Pb6STe5 (C2/m), -1% biaxial strain in the (010) plane / HSE06 hybrid DFT / calculated Eg (direct): 1.095 eV